r2SCAN+SOC gives ScNi4Ga [No. 65] a volume of the conventional unit cell (Z = 2) of 156.0 Å³. PBEsol predicts that Ti4NbRu5 [P4/mmm] has a volume of the conventional unit cell of 143.7 Å³, a number of formula units Z of 1 and a volume per atom of 14.37 Å³. LDA predicts that ZnIn2S2Se2 [No. 35] has a volume of the conventional unit cell of 337.7 Å³ and a number of atoms in the cell of 14. PET-OMAD-S (machine-learned potential) predicts that ZrMoN2 [No. 187] has a volume of the conventional unit cell of 42.70 Å³, a number of atoms in the cell of 4 and a volume per atom of 10.67 Å³. r²SCAN gives MgAg2 [No. 139] a volume of the conventional unit cell of 106.1 Å³ and a number of atoms in the cell of 6. r²SCAN gives CuAg3Ge2S6 [No. 1] a volume of the conventional unit cell of 252.8 Å³ and a number of atoms in the cell of 12. r²SCAN predicts that Nb2CuSn [No. 123] has a volume of the conventional unit cell (Z = 1) of 68.56 Å³ and a volume per atom of 17.14 Å³. PBEsol gives CaZnSi [Cmcm] a volume of the conventional unit cell of 244.4 Å³ and a number of atoms in the cell of 12. PBE gives AlB2-type ScB2 [No. 191] a volume of the conventional unit cell (Z = 1) of 30.07 Å³. r²SCAN gives Y3Co2B2N3 [No. 139] a volume of the conventional unit cell (Z = 2) of 338.6 Å³. r²SCAN gives Sr2ScBiO6 [No. 148] a volume of the conventional unit cell (hexagonal axes, Z = 3) of 418.1 Å³. r²SCAN gives BaLa2Cd [No. 99] a volume of the conventional unit cell of 153.9 Å³ and a number of atoms in the cell of 4. r²SCAN gives α-CdSO4 a volume of the conventional unit cell (Z = 2) of 146.9 Å³. r2SCAN+rVV10 gives PbSbO2I [No. 63] a volume of the conventional unit cell (20 atoms) of 432.5 Å³. r2SCAN+rVV10 gives InSnSb9 [No. 160] a volume of the conventional unit cell (hexagonal axes, 33 atoms) of 986.0 Å³ and a volume per atom of 29.88 Å³. r²SCAN gives MgIr3 [No. 44] a volume of the conventional unit cell (8 atoms) of 115.1 Å³ and a volume per atom of 14.39 Å³.